We ran DFT-PBEsol on Sn2Rh2Ce (P4/nmm) and found that its unit cell volume (10 atoms) is 207.7 Å³.

When Bi2Pd4Ba3 (C2/m) is calculated with r2SCAN+rVV10, the conventional cell volume is 499.0 Å³ and the number of formula units Z is 2.

When BiIn (R-3m) is calculated with MACE-MPA-0 (machine-learned potential), the unit cell volume (hexagonal axes, Z = 3) is 182.5 Å³.

When PbCaI4 (P2/m) is calculated with PET-MAD-S 1.6+D3(BJ) (machine-learned potential), the unit cell volume is 248.0 Å³ and the number of atoms in the cell is 6.

We ran DFT-r2SCAN on SnTe (F-43m) and found that its unit-cell volume (Z = 4) is 368.3 Å³ and its volume per atom is 46.04 Å³.

When Si2CGe (C2) is calculated with MACE-MPA-0 (machine-learned potential), the unit cell volume (24 atoms) is 360.6 Å³ and the volume per atom is 15.02 Å³.

We ran DFT-PBEsol on tetragonal AuCsI3 (I4/mmm) and found that its volume of the unit cell (Z = 4) is 796.0 Å³ and its volume per atom is 39.80 Å³.

When Ir3RuCo (C2/m) is calculated with DFT-r2SCAN, the conventional cell volume (20 atoms) is 270.0 Å³ and the volume per atom is 13.50 Å³.

We ran SevenNet-l3i5 (machine-learned potential) on Hf4Pt3Au (Pm) and found that its conventional cell volume (Z = 1) is 153.0 Å³.

We ran DFT-r2SCAN on MgCu6OF11 (P1) and found that its unit cell volume (19 atoms) is 231.4 Å³.

When PdAu3N (Pm-3m) is calculated with DFT (LDA), the conventional cell volume (Z = 1) is 73.99 Å³.

We ran r2SCAN+rVV10 on PdRbCN (P4mm) and found that its unit cell volume is 95.44 Å³ and its number of atoms in the cell is 4.

When GaAlSTe2 (Cc) is calculated with DFT-r2SCAN, the unit cell volume is 589.0 Å³ and the number of atoms in the cell is 20.

We ran r2SCAN+U on TiFe3O5F3 (Pm) and found that its volume of the unit cell (Z = 1) is 129.8 Å³ and its volume per atom is 10.82 Å³.

When rutile GeO2 (P42/mnm) is calculated with DFT-PBEsol, the volume of the unit cell (6 atoms) is 56.55 Å³.

When ZnScON (P3m1) is calculated with DFT-r2SCAN, the volume of the unit cell (4 atoms) is 46.12 Å³ and the volume per atom is 11.53 Å³.